Computed values

| formula | space group | functional | result |
|---|---|---|---|
| tetragonal CrFe2Co2Ni7 | P-4m2, No. 115 | MEAM (force field) | volume of the conventional unit cell (12 atoms) 134.5 Å³ |
| CoRu2O4 | Fd-3m | PET-OMat-S (machine-learned potential) | unit cell volume 629.7 Å³; number of formula units Z 8; volume per atom 11.24 Å³ |